Computed values

When Ag (Fm-3m) is calculated with rVV10, the volume of the conventional unit cell is 72.59 Å³, the number of atoms in the cell is 4 and the volume per atom is 18.15 Å³.
When Mo₂WNbSi₈ (P4/mmm) is calculated with HSE06 hybrid DFT, the volume of the conventional unit cell is 162.8 Å³ and the number of formula units Z is 1.
We ran DFT (PBE) on Ruddlesden-Popper strontium orthotitanate (I4/mmm) and found that its volume of the conventional unit cell (14 atoms) is 194.3 Å³.
When Al₅CuLi (P4/mmm) is calculated with r2SCAN meta-GGA, the volume of the conventional unit cell (7 atoms) is 111.5 Å³.
When 1T-SnSSe is calculated with PBE+D3(BJ), the volume of the conventional unit cell (3 atoms) is 72.12 Å³ and the volume per atom is 24.04 Å³.
When Ga₈PAs₇ (Cm) is calculated with DFT (PBE), the volume of the conventional unit cell is 747.2 Å³ and the number of formula units Z is 2.
When CdNa₂Te₂ (Ibam) is calculated with r2SCAN+rVV10, the volume of the conventional unit cell is 613.8 Å³ and the number of atoms in the cell is 20.
When Ni₂MoSi₃ (Pmc2₁) is calculated with DFT (PBEsol), the volume of the conventional unit cell is 151.8 Å³ and the number of atoms in the cell is 12.
We ran r2SCAN meta-GGA on ZnGeF₄ (P2₁) and found that its volume of the conventional unit cell (Z = 12) is 1005 Å³.
We ran r2SCAN meta-GGA on AuCo₇ (Fm-3m) and found that its volume of the conventional unit cell is 376.4 Å³ and its number of formula units Z is 4.
We ran r2SCAN+rVV10 on VAg₃Se₄ (P-43m) and found that its volume of the conventional unit cell is 226.1 Å³, its number of formula units Z is 1 and its volume per atom is 28.26 Å³.
We ran DFT (PBEsol) on TiCuGe (P-62m) and found that its volume of the conventional unit cell is 126.9 Å³ and its number of atoms in the cell is 9.
We ran revTPSS on ordered Mg₀.₂₅Zn₀.₇₅O (P-4m2) and found that its volume of the conventional unit cell (8 atoms) is 95.64 Å³ and its volume per atom is 11.96 Å³.
When Pt₈LaBaB₂ (P6/mmm) is calculated with r2SCAN meta-GGA, the volume of the conventional unit cell (12 atoms) is 204.7 Å³.
We ran r2SCAN+rVV10 on AuAg₂K₂ (Immm) and found that its volume of the conventional unit cell is 272.9 Å³ and its number of atoms in the cell is 10.
We ran PET-OMat-S+D3(BJ) (machine-learned potential) on HfZnCu₂S₄ (Pmn2₁) and found that its volume of the conventional unit cell is 309.6 Å³, its number of formula units Z is 2 and its volume per atom is 19.35 Å³.
We ran DFT (PBEsol) on VTiSiGe (Pmm2) and found that its volume of the conventional unit cell is 114.6 Å³ and its number of formula units Z is 2.
When Al₄In₂AsPSb₄ (Cm) is calculated with r2SCAN meta-GGA, the volume of the conventional unit cell (Z = 2) is 685.7 Å³ and the volume per atom is 28.57 Å³.
We ran r2SCAN meta-GGA on PbGeSi (P-3m1) and found that its volume of the conventional unit cell is 160.2 Å³ and its number of atoms in the cell is 6.
We ran r2SCAN meta-GGA on Y2In4O9 (Cm) and found that its volume of the conventional unit cell is 385.0 Å³ and its number of formula units Z is 2.
We ran HSE06 hybrid DFT on AlPd₅ (Cmmm) and found that its volume of the conventional unit cell is 175.8 Å³ and its number of formula units Z is 2.
When YKO₂ (P6₃/mmc) is calculated with r2SCAN meta-GGA, the volume of the conventional unit cell is 128.2 Å³ and the number of atoms in the cell is 8.
When MnAg₂Cs₂Te₄ (I-4m2) is calculated with r2SCAN+rVV10, the volume of the conventional unit cell (Z = 4) is 1199 Å³.
We ran rev-vdW-DF2 on SnGe2C (P3m1) and found that its volume of the conventional unit cell is 77.44 Å³, its number of formula units Z is 1 and its volume per atom is 19.36 Å³.
When ordered Ba₀.₅Ca₀.₅Sb₂ (Pm) is calculated with DFT (PBE), the volume of the conventional unit cell is 196.8 Å³ and the number of atoms in the cell is 6.
When Ba₅KSiAsO₂ (Pmc2₁) is calculated with r2SCAN+rVV10, the volume of the conventional unit cell is 590.8 Å³ and the number of atoms in the cell is 20.
We ran DFT (PBEsol) on La2PO2 (I4/mmm) and found that its volume of the conventional unit cell is 200.8 Å³ and its number of atoms in the cell is 10.
When SnS₃ (P4/mmm) is calculated with HSE06 hybrid DFT, the volume of the conventional unit cell is 80.83 Å³, the number of formula units Z is 1 and the volume per atom is 20.21 Å³.
We ran DFT (PBEsol) on TlNbO3 (R3m) and found that its volume of the conventional unit cell (hexagonal axes) is 203.1 Å³, its number of atoms in the cell is 15 and its volume per atom is 13.54 Å³.
We ran DFT (PBE) on TaZr₂HfN₄ (P3m1) and found that its volume of the conventional unit cell (16 atoms) is 185.7 Å³.
We ran PET-OMat-S (machine-learned potential) on beta-mercuric sulfide and found that its volume of the conventional unit cell (8 atoms) is 215.8 Å³.
When PbLiF₃ (R3c) is calculated with r2SCAN meta-GGA, the volume of the conventional unit cell (hexagonal axes) is 368.1 Å³, the number of formula units Z is 6 and the volume per atom is 12.27 Å³.